Computed values

## Al₈NNa₇O₁₅Sr [P1]
r2SCAN results
cell volume V (32 atoms): 404.2 Å³

## Au₆CoFe₂Zr₃ [C2/m]
PET-OMat-S (machine-learned potential) results
cell volume (24 atoms): 402.1 Å³
volume per atom: 16.75 Å³

## Pd3Cu [Pmmm]
AM05 results
unit cell volume: 55.18 Å³
number of formula units Z: 1

## Sr3MgGe2O8 [C2/c]
r2SCAN results
unit cell volume (Z = 4): 758.8 Å³

## In₆NPSb₄ [Pmm2]
LDA results
volume of the conventional unit cell: 342.4 Å³
number of formula units Z: 1

## Mg₂O₅W [Cmcm]
PET-OMat-S (machine-learned potential) results
unit cell volume: 402.8 Å³
number of atoms in the cell: 32

## Ba3Gd2P4S16 [Pbcn]
r2SCAN+D3 results
conventional cell volume (Z = 4): 2485 Å³

## O₄PtSn [Cmmm]
HSEsol results
cell volume V: 133.6 Å³
number of formula units Z: 2

## Hf₂N₃Zr₂ [R3m]
PET-MAD-S 1.6 (machine-learned potential) results
unit cell volume (hexagonal axes): 285.3 Å³
number of atoms in the cell: 21

## CdSe₃TeZn₃ [Ima2]
r2SCAN results
unit cell volume: 820.3 Å³
number of formula units Z: 4

## GeSe [R3̄m]
rVV10 results
unit-cell volume (hexagonal axes, 12 atoms): 303.8 Å³

## ordered AlAs₀.₅P₀.₅ [P4̄m2]
r2SCAN results
volume of the conventional unit cell: 86.54 Å³
number of atoms in the cell: 4